{"compound": "Ba5C12K3PPt4Zn3", "space_group": "P3m1", "method": "r2SCAN+rVV10", "volume of the conventional unit cell [Å³]": 598.4, "number of formula units Z": 1}
{"compound": "AuClTe2", "space_group": "Cmcm", "method": "r2SCAN+D4", "unit cell volume (16 atoms) [Å³]": 464.8, "volume per atom [Å³]": 29.05}
{"compound": "AsAu2PSr4", "space_group": "P2/m", "method": "PET-MAD-S 1.6+D3(BJ) (machine-learned potential)", "unit cell volume (8 atoms) [Å³]": 251.0}
{"compound": "EuZr4S5", "space_group": "P-6m2", "method": "r2SCAN", "conventional cell volume (10 atoms) [Å³]": 189.1}
{"compound": "P2SiZn", "space_group": "P3m1", "method": "PET-OMAD-S (machine-learned potential)", "cell volume V [Å³]": 75.55, "number of formula units Z": 1}
{"compound": "pyrophanite (MnTiO3)", "space_group": "R-3", "method": "r2SCAN+U", "cell volume V (hexagonal axes) [Å³]": 327.3, "number of formula units Z": 6}
{"compound": "AlPt2Ta", "space_group": "P4/mmm", "method": "HSE06", "unit-cell volume (4 atoms) [Å³]": 60.62}
{"compound": "CsF2Rb", "space_group": "P4/mmm", "method": "PBEsol", "cell volume [Å³]": 97.91, "number of atoms in the cell": 4}
{"compound": "Cd2Zn3S3Se2", "space_group": "Imm2", "method": "Stillinger-Weber (force field)", "volume of the conventional unit cell [Å³]": 458.0, "number of atoms in the cell": 20, "volume per atom [Å³]": 22.90}
{"compound": "AuScSnTe3", "space_group": "P21/m", "method": "r2SCAN+rVV10", "cell volume [Å³]": 333.8, "number of atoms in the cell": 12}
{"compound": "CdPbS2", "space_group": "I4/mcm", "method": "PBE", "unit-cell volume [Å³]": 371.3, "number of formula units Z": 4, "volume per atom [Å³]": 23.21}
{"compound": "N2NbTa", "space_group": "P-6m2", "method": "MACE-MPA-0 (machine-learned potential)", "volume of the conventional unit cell [Å³]": 87.19, "number of formula units Z": 2}
{"compound": "GeO4Sn", "space_group": "P21/c", "method": "PBEsol", "cell volume V [Å³]": 133.6, "number of formula units Z": 2}
{"compound": "Cu4InPd", "space_group": "Cmmm", "method": "PET-OMat-S (machine-learned potential)", "unit cell volume [Å³]": 169.3, "number of formula units Z": 2, "volume per atom [Å³]": 14.11}
{"compound": "CaLi2Nb2O7", "space_group": "I4/mmm", "method": "SCAN", "unit cell volume [Å³]": 282.7, "number of formula units Z": 2}
{"compound": "BiHf2NaO6", "space_group": "P4mm", "method": "SevenNet-0 (machine-learned potential)", "conventional cell volume [Å³]": 143.0, "number of formula units Z": 1, "volume per atom [Å³]": 14.30}
{"compound": "BaO6SrZr2", "space_group": "P4/mmm", "method": "PBEsol", "volume of the conventional unit cell [Å³]": 143.7, "number of atoms in the cell": 10}
{"compound": "Cu3Ru2", "space_group": "R-3m", "method": "SevenNet-l3i5 (machine-learned potential)", "conventional cell volume (hexagonal axes, Z = 3) [Å³]": 195.3, "volume per atom [Å³]": 13.02}
{"compound": "Sr2CaPt3Si6", "space_group": "C2/m", "method": "LDA", "cell volume [Å³]": 463.0, "number of formula units Z": 2}
{"compound": "CaSn2", "space_group": "P21/m", "method": "r2SCAN+SOC", "unit-cell volume (6 atoms) [Å³]": 166.6}
{"compound": "CoCu", "space_group": "P-6m2", "method": "PBE", "unit cell volume (2 atoms) [Å³]": 22.94}
{"compound": "Au4InLaZn", "space_group": "I-4m2", "method": "LDA", "unit cell volume [Å³]": 264.5, "number of atoms in the cell": 14}
{"compound": "AsScZr2", "space_group": "Cmcm", "method": "PBEsol", "unit cell volume [Å³]": 324.7, "number of atoms in the cell": 16, "volume per atom [Å³]": 20.30}
{"compound": "Bi2Ge2Se3Te3", "space_group": "Cm", "method": "SCAN+rVV10", "cell volume V [Å³]": 620.4, "number of formula units Z": 2}